DFT results

crystal & symmetry & case & theory & frequency of the lowest Γ-point optical mode (negative values denote imaginary frequencies) [cm^-1] \\
\hline
galena (lead monosulfide) & - & (001)-plane biaxial strain: -0.5% & PET-OMat-S (machine-learned potential) & 40.48 \\
ZrWAlC & P6$_3$mc & - & MACE-MPA-0 (machine-learned potential) & 55.61 \\
Mg3Sb2 & P-3m1 & at 3 GPa & PBEsol & 81.84 \\
Hf$_2$CP & R3m & - & SevenNet-0 (machine-learned potential) & 63.15 \\
WTaGe$_2$Si$_2$ & P4/mmm & - & r2SCAN & 130.0 \\
Cd$_4$ZnSe$_5$ & Imm2 & - & PET-MAD-S 1.6 (machine-learned potential) & 35.66 \\
Si2AsP & Cm & - & PET-OMat-S+D3(BJ) (machine-learned potential) & 79.50 \\
HgZnSe$_2$ & R3m & - & optB88-vdW & 41.53 \\
AgLi & I4$_1$/amd & - & LDA & 120.3 \\
K$_2$Te (dipotassium telluride) & Fm-3m & - & PET-OMAD-S (machine-learned potential) & 103.1 \\
half-Heusler LiAlSi & - & (110)-plane biaxial strain: -2% & MACE-MPA-0 (machine-learned potential) & 309.8 \\
TaRuAgAl & I-4m2 & - & PBEsol & 102.5 \\